compound	space group	case	theory	remark	result
PbSrTe2	No. 141	-	r2SCAN	-	electronic permittivity by r2SCAN 11.10
PbTlNa2Cl6	No. 146	-	r2SCAN+rVV10	-	electron density of states mass 7.0 m_e; effective density of conduction states at 300 K 4.7e+20 per cm³; distance to the next conduction band of its spin 3.50 eV; hole mass 5.3 m_e; hole density of states mass 4.4 m_e; effective density of valence states at 300 K 2.3e+20 per cm³
PtRhMn2	No. 123	-	r2SCAN	-	mean interband ε2 from 800 to 2500 nm 27
Rh(SO4)F	P-1	at 600 K	r2SCAN	-	cubic forces at classical thermal displacements percent of harmonic 19; four phonon percent of heat carrying phonons scattering 31; tunnelling percent of conductivity 16
RhMnBaP2	No. 119	Vac_P (q = 0), cell size N_atoms = 25	PBEsol+DMFT	-	largest lasting moment of a d shell in the paramagnet 2.933 μB; largest instantaneous moment of a d shell 3.214 μB
YbPdAs	P-62m	-	r2SCAN	-	magnetisation 0.082 T; spin polarisation at Fermi level -76 %
Nb9Te8	No. 1	-	r2SCAN	-	elastic constant (C24) 11.3 GPa; elastic constant (C35) -3.0 GPa
CoO	No. 166	-	r2SCAN+U	-	vibrational free energy (50 K) 55 meV/atom; vibrational free energy (100 K) 54 meV/atom; vibrational free energy (200 K) 45 meV/atom; vibrational free energy (298 K) 28 meV/atom; vibrational free energy (600 K) -64 meV/atom; vibrational free energy (1000 K) -243 meV/atom
K4La3InO8	R-3m	-	r2SCAN	-	electron mass (in the ab plane) 0.37 m_e; electron mass (along c) 0.57 m_e
Al4PdIrCa2	No. 38	-	r2SCAN	-	width of hyperbolic range 0.00 eV; mean interband ε2 from 800 to 2500 nm 31
Al4GeC4	No. 186	-	r2SCAN+rVV10	-	magnetic moment 0.00 μB per atom
U3BiRb3Se8	No. 166	-	r2SCAN+rVV10	-	sizes of spin moments (with spin-orbit coupling, U) 2.32 μB; net spin moment (with spin-orbit coupling) 7.65 μB per formula unit
TlCs3F4	No. 160	ε_biax = +1% in the (0001) plane	r2SCAN	-	lowest optical phonon at the zone centre (negative if imaginary) 34.61 cm⁻¹
D03 Mg3La(111)	-	top layer a half layer of Mg, then Mg and Mg	r2SCAN	-	work function 3.15 eV
TiHfSi	No. 46	-	LDA	-	formation energy -0.73 eV per atom
InSn3	I4/mmm	-	HISS	-	calculated band gap 0.00 eV
Cr4Rh3Pt	Pmma	-	r2SCAN	-	magnetic moment 0.00 μB per atom
AlSr2O4	No. 139	-	r2SCAN	-	interband ε2 (0.5 eV) 14; interband ε2 (0.75 eV) 3.7; interband ε2 (1 eV) 2.0; interband ε2 (1.25 eV) 2.1; interband ε2 (1.5 eV) 3.7; interband ε2 (2 eV) 1.7
LaZrFe2Ge2C	Cm	-	r2SCAN	-	volume 16.8 Å³ per atom
ordered Sr0.5Ca0.5ZrN2	No. 74	-	MACE-MPA-0 (machine-learned potential)	-	formation energy -1.22 eV per atom
ZrSe3(001) with an Au(111) overlayer	-	-	r2SCAN+rVV10	this method failed a lab check: work of separation	work of separation 0.734 J/m²
Mo4Cr2Al3C3	C2/c	-	r2SCAN	-	magnetisation 0.29 T; spin polarisation at Fermi level 0.0 %
Bi2SnHg	No. 59	-	r2SCAN+rVV10	-	formation energy 0.10 eV per atom
ReCoBa2O6	No. 225	-	r2SCAN+U	-	energy above hull 12 meV/atom; density 7.71 g/cm³; formation energy with spin-orbit coupling -2.426 eV/atom